{"formula": "Pb3CdRu4O14", "sg": "R-3m", "xc": "r2SCAN", "remark": "the magnetic order is undecided", "magnetic moment [μB/formula unit]": 0.00}